Simulation summary

At the PBE level, TiCo (Pm-3m) (remark: not the ground state) shows a unit cell volume (2 atoms) of 26.56 Å³ and a volume per atom of 13.28 Å³.